Computed values

Be_C in diamond (carbon) was studied in HSE06 hybrid DFT (remark: another spin is within 0.1 eV), where its net spin magnetic moment m_s at defect charge 0 equals 2 μB.

Fe_Si in barium metasilicate (BaSiO₃) [P2₁2₁2₁] (at the allowed chemical potentials that minimize its formation energy) was studied in r²SCAN with HSE06 band edges, where its E_f(q = -1, E_F = E_VBM) equals 3.90 eV, its E_f(q = -2, E_F = E_VBM) equals 9.01 eV and its E_f(q = -3, E_F = E_VBM) equals 15.23 eV.

Within r2SCAN meta-GGA, Nb₄N₃ [P-31m] is found to have a net magnetic moment μ of 0.00 Bohr magnetons per atom.

P6/mmm LaCu2(10-11) on P6/mmm ScB2(0001) was studied in r²SCAN+rVV10, where its ideal work of separation (W_sep) equals 4.50 J m⁻², its shortest interatomic distance across the interface equals 2.07 Å and its Φ(LaCu₂) − Φ(ScB₂) equals -2.49 eV.

Within r²SCAN+U, Mg₂VO₃ [Cm] is found to have a mass density of 4.27 g/cm^3 and an energy relative to competing phases of 5 meV per atom.

orthorhombic barium metaplumbate was studied in r2SCAN meta-GGA, where its ΔE_hull equals 0.0 meV per atom, its cohesive energy equals 4.59 eV per atom, its mass density equals 8.26 g/cm^3 and its ΔH_f (incl. SOC) equals -1.864 eV per atom. Experimentally, BaPbO3 (perovskite, Pm-3m) has a density of 8.3 g/cm³.

Within HSE06 hybrid DFT, Y₄Si₂O₇S₃ [I4₁/amd] is found to have a calculated lowest direct bandgap of 3.53 eV. As measured, it has a band gap of 3.6 eV (approximate).

La3Pd4 [Cmcm] was studied in r2SCAN meta-GGA, where its DOS(E_F) equals 0.64 per eV per atom.

Within r²SCAN+D3, Ba₂BiFeS₅ [Pnma] (remark: in its own antiferromagnetic order) is found to have a net magnetic moment μ of 0.00 Bohr magnetons per atom.

chalcopyrite cadmium silicon arsenide ((100) biaxial strain, ε = +1%) was studied in PET-MAD-S 1.6 (machine-learned potential), where its cell volume per atom equals 24.2 A^3/atom.

NiCo [Pm-3m] was studied in RPA@PBEsol (remark: doubtful: it includes the strain energy of another functional's geometry), where its ΔE_f equals 0.11 eV per atom.

Within r2SCAN meta-GGA, Cs2Ce(BO3)2 [R-3m] is found to have an electric field gradient V_zz at B of 2.62 ×10²¹ V/m², a boron electric field gradient (EFG) asymmetry parameter of 0.00, a size of the B NMR quadrupolar coupling C_Q of 2.57 MHz, a highest B NQR frequency of 1.29 MHz, an electric field gradient V_zz at O of -5.86 ×10²¹ V/m² and an oxygen electric field gradient (EFG) asymmetry parameter of 0.70.

Neutral V_Y (site 3 of 4) in Y₄MnGe₈ [Pmm2] (26-atom supercell, referenced to the pure elements) was studied in PET-OMat-S (machine-learned potential), where its formation energy E_f equals 3.84 eV.

NaAsS₂ [P2₁/c] was studied in r²SCAN shifted to the HSE06 gap, where its calculated excess of the optical onset over the energy gap equals 0.21 eV, its threshold energy for direct absorption of 10 per micrometer equals 2.79 eV, its linear absorption coefficient (direct transitions, 589 nm) equals 0.30 per μm and its theoretical maximum power conversion efficiency of a 0.5 μm thick solar cell from direct absorption equals 17.3 %.

Within r²SCAN+D4, In₂Ga₂SSe₃ [Pm] is found to have a lowest zone-center optical phonon frequency (negative if imaginary) of 48.77 cm^-1.

MgAg₃Zn₄ [Immm] was studied in r2SCAN meta-GGA, where its absorption cross section per unit volume of a small sphere in water from 400 to 700 nm equals 12 μm²/μm³ and its absorption cross section per unit volume of a small sphere in water from 700 to 1350 nm equals 2.4 μm²/μm³.